| Compound | Space group | Method | Result |
|---|---|---|---|
| Sn4Cd4S4Te3Se | Fmm2 | DFT (r2SCAN) | cell volume V 1666 Å³; number of formula units Z 4 |
| In5SnBi3 | P-43m | r2SCAN+rVV10 | unit cell volume (9 atoms) 319.6 Å³ |
| NiSnF6·6H2O | R-3 | r2SCAN+U+rVV10 | conventional cell volume (hexagonal axes) 787.8 Å³; number of formula units Z 3; volume per atom 10.10 Å³ |
| Ta2PdAl3 | P63/mmc | PET-OMAD-S (machine-learned potential) | unit-cell volume 183.4 Å³; number of atoms in the cell 12 |